orthorhombic Cs2MgS2 (Ibam, no. 72) was studied in first-order quasi-harmonic phonons in HSE06 (with r²SCAN's k-mesh correction), where its K_R (300 K, HSE06) equals 17.4 GPa, its average linear thermal expansion coefficient at 300 K (HSE06) equals 26.9 ppm/°C, its Grüneisen γ (300 K, HSE06) equals 1.39, its specific heat at constant pressure at 300 K calculated with HSE06 equals 121.5 J/(mol K), its isochoric temperature derivative of pressure at 300 K from the HSE06 hybrid functional equals 1.59 MPa/K and its V(300 K) from first-order QHA with HSE06 equals 34.75 Å³/atom.
cubic Mg4B6O12Te (I-43m, no. 217) was studied in first-order quasi-harmonic phonons in HSE06 (with r²SCAN's k-mesh correction), where its average linear thermal expansion coefficient at 300 K (HSE06) equals 2.6 ppm/°C, its mean linear thermal expansion coefficient from 300 to 1000 K calculated with HSE06 equals 4.7 ppm/°C, its Grüneisen γ (300 K, HSE06) equals 0.59, its isochoric temperature derivative of pressure at 300 K from the HSE06 hybrid functional equals 1.32 MPa/K, its K_R (300 K, HSE06) equals 169.9 GPa and its specific heat at constant pressure at 300 K calculated with HSE06 equals 327 J/(mol K).
V4SiTe4 (Pbam) was studied in r²SCAN+rVV10, where its E_above_hull equals 51 meV/atom, its crystal binding energy relative to isolated atoms equals 4.39 eV/atom, its total DOS at the Fermi energy equals 0.31 per eV per atom, its Sommerfeld parameter γ from the bare DOS at E_F equals 6.48 mJ/(mol K²), its ρ_calc equals 5.91 g/cm³ and its formation energy per atom including spin-orbit coupling equals -0.541 eV/atom.
Within r²SCAN, orthorhombic La2Pd9Sb3 (Cmcm, no. 63) is found to have an E_above_hull of 0.0 meV/atom, a crystal binding energy relative to isolated atoms of 4.51 eV/atom, a total DOS at the Fermi energy of 0.45 per eV per atom, a Sommerfeld parameter γ from the bare DOS at E_F of 14.8 mJ/(mol K²), a ρ_calc of 9.99 g/cm³ and a formation energy per atom including spin-orbit coupling of -0.765 eV/atom.
rhombohedral Ni2Zn3 (R-3m, no. 166) was studied in r²SCAN, where its E_above_hull equals 44 meV/atom, its crystal binding energy relative to isolated atoms equals 2.93 eV/atom, its total DOS at the Fermi energy equals 0.30 per eV per atom, its Sommerfeld parameter γ from the bare DOS at E_F equals 3.50 mJ/(mol K²) and its ρ_calc equals 8.66 g/cm³.
Within r²SCAN, tetragonal LaNbRuGe2 (I-4m2, no. 119) is found to have an E_above_hull of 103 meV/atom, a crystal binding energy relative to isolated atoms of 5.50 eV/atom, a total DOS at the Fermi energy of 0.66 per eV per atom, a Sommerfeld parameter γ from the bare DOS at E_F of 7.80 mJ/(mol K²) and a ρ_calc of 8.03 g/cm³.
monoclinic Cu2HgSnTe3S (Cm, no. 8) was studied in r²SCAN, harmonic, at constant volume, where its molar heat capacity at constant volume at 298 K (harmonic, r²SCAN) equals 192.0 J/(mol K).
triclinic Rh4Pt6Ni2CuAu3 (P1, no. 1) was studied in PBEsol+DMFT, where its Sommerfeld coefficient equals 75.17 mJ/(mol K²).
Within r²SCAN, monoclinic Sc2Mn4Ga3C3 (C2/c, no. 15) is found to have an E_above_hull of 0.0 meV/atom, a crystal binding energy relative to isolated atoms of 4.77 eV/atom, a total DOS at the Fermi energy of 0.33 per eV per atom, a Sommerfeld parameter γ from the bare DOS at E_F of 9.2 mJ/(mol K²) and a ρ_calc of 6.17 g/cm³.
The (10-10) surface of beta-Cr2N (P-31m) (4.1 Å film) was studied in PBEsol+DMFT, where its Sommerfeld coefficient equals 20.274 mJ/(mol K²).
rhombohedral CaMnF6 (R-3, no. 148) was studied in r²SCAN+U, where its heat capacity at constant volume (50 K) equals 35.2 J/(mol K), its heat capacity at constant volume (100 K) equals 76.8 J/(mol K), its heat capacity at constant volume (200 K) equals 133.6 J/(mol K), its heat capacity at constant volume (298 K) equals 160.8 J/(mol K), its heat capacity at constant volume (600 K) equals 188.0 J/(mol K) and its heat capacity at constant volume (1000 K) equals 195.2 J/(mol K).
Au10In3 in which lead replaces 2 of 6 indium atoms was studied in r²SCAN, where its ΔV/V on formation from the elements equals -3.93 %, its heat of formation equals -0.0841 eV/atom and its energy relative to competing phases equals 0.0180 eV/atom.
tetragonal Zr2CrAu (P4/mmm, no. 123) (on the lattice of Zr2MoAu) was studied in PBEsol+DMFT, where its Sommerfeld coefficient equals 13.992 mJ/(mol K²).
Ti5Rh3 (P4/mmm) was studied in r²SCAN, where its E_above_hull equals 11 meV/atom, its crystal binding energy relative to isolated atoms equals 5.66 eV/atom, its total DOS at the Fermi energy equals 0.68 per eV per atom, its Sommerfeld parameter γ from the bare DOS at E_F equals 12.80 mJ/(mol K²) and its ρ_calc equals 7.52 g/cm³.
Within r²SCAN+rVV10, harmonic, monoclinic As2TeSe2 (P2_1/c, no. 14) is found to have an ω_upper/ω_lower of the lowest phonon gap (r2SCAN, 1 if none) of 1.22, a zero-point energy (r2SCAN) of 25.4 meV/atom and a r²SCAN-calculated S_vib at 298 K of 203.5 J/(mol K).
Within r²SCAN, cubic ScHfNiPt (F-43m, no. 216) is found to have an E_above_hull of 108 meV/atom, a crystal binding energy relative to isolated atoms of 5.98 eV/atom, a total DOS at the Fermi energy of 0.76 per eV per atom, a Sommerfeld parameter γ from the bare DOS at E_F of 7.16 mJ/(mol K²), a ρ_calc of 11.69 g/cm³ and a formation energy per atom including spin-orbit coupling of -0.803 eV/atom.